Computed values

WGeC2 (P-4m2) / r2SCAN / unit cell volume 51.19 Å³ / number of formula units Z 1
Rh4Zn3Al (I4/mmm, No. 139) / LDA / volume of the unit cell (16 atoms) 205.5 Å³
Li2FeI4 (Pnma, No. 62) / r2SCAN / volume of the conventional unit cell 906.6 Å³ / number of formula units Z 4 / volume per atom 32.38 Å³
SrAl2O4 (C2) / LDA / cell volume V 369.3 Å³ / number of formula units Z 4
hexagonal close-packed Lu / RPBE+D3 / volume of the unit cell (2 atoms) 58.29 Å³
In3AlN4 (Cm, No. 8) / revPBE / volume of the conventional unit cell 236.2 Å³ / number of formula units Z 2
Ge2OF2 (C2/m, No. 12) / LDA / unit cell volume 289.8 Å³ / number of formula units Z 4 / volume per atom 14.49 Å³
BaAg (Pnma) / r2SCAN / unit cell volume (8 atoms) 289.1 Å³
RuBiO4 (Cmcm, No. 63) / SevenNet-0 (machine-learned potential) / unit cell volume 324.8 Å³ / number of atoms in the cell 24
RbTi2(PO4)3 (R-3c) / HSEsol / unit cell volume (hexagonal axes, Z = 6) 1392 Å³
Cs5CuBi2 (R-3m) / r2SCAN / cell volume V (hexagonal axes) 1127 Å³ / number of atoms in the cell 24
MoRu2Al (Fm-3m, No. 225) / PBE / cell volume V 228.8 Å³ / number of formula units Z 4
BaHfN2 (P4/nmm) / PET-OMat-S (machine-learned potential) / unit-cell volume 146.0 Å³ / number of formula units Z 2
La2AgGa (P4/mmm, No. 123) / r2SCAN / conventional cell volume (Z = 1) 108.9 Å³
Cs5Te3 (I4/m, No. 87) / HSEsol / cell volume 1502 Å³ / number of formula units Z 4
Si3C2Ge (Imm2, No. 44) / r2SCAN / volume of the conventional unit cell 157.5 Å³ / number of formula units Z 2
Mo2As (P4/nmm, No. 129) / r2SCAN / unit cell volume 94.38 Å³ / number of atoms in the cell 6
CsNbSe3 (Pm-3m, No. 221) / r2SCAN / conventional cell volume 137.4 Å³ / number of atoms in the cell 5 / volume per atom 27.48 Å³
K4OI2 (I4/mmm, No. 139) / r2SCAN / unit cell volume 486.9 Å³ / number of atoms in the cell 14
RbHf3NbN5 (R3m, No. 160) / r2SCAN / cell volume V (hexagonal axes) 388.8 Å³ / number of formula units Z 3 / volume per atom 12.96 Å³
Al2Ga3N5 (Imm2) / PET-OMAD-S (machine-learned potential) / unit-cell volume 220.4 Å³ / number of formula units Z 2
CuNbGe (I4/mmm, No. 139) / r2SCAN / unit cell volume (12 atoms) 177.0 Å³
InGaAlP3 (Cm, No. 8) / r2SCAN / cell volume V (Z = 2) 265.4 Å³ / volume per atom 22.12 Å³
Ba2AgSbO6 (I4/m) / HSE06 / unit cell volume (Z = 2) 290.2 Å³
YB6 (Pm-3m, No. 221) / PET-MAD-S 1.6 (machine-learned potential) / volume of the conventional unit cell (7 atoms) 67.35 Å³
AgAl3 (I4/mmm, No. 139) / EAM (force field) / unit-cell volume (8 atoms) 133.7 Å³
Ti3InO (Cmcm, No. 63) / SevenNet-0 (machine-learned potential) / volume of the unit cell 303.0 Å³ / number of atoms in the cell 20 / volume per atom 15.15 Å³
CoPtSi (F-43m, No. 216) / r2SCAN / cell volume V 163.4 Å³ / number of atoms in the cell 12
HfCoGe2 (P4/nmm, No. 129) / r2SCAN / unit-cell volume (8 atoms) 126.2 Å³
Ta11NbSe48I4 (P2, No. 3) / r2SCAN / unit-cell volume (64 atoms) 1814 Å³
AlTa3N6 (P21/c, No. 14) / r2SCAN / cell volume V 510.8 Å³ / number of atoms in the cell 40
Ga3PSb2 (Imm2, No. 44) / WC / cell volume (12 atoms) 307.3 Å³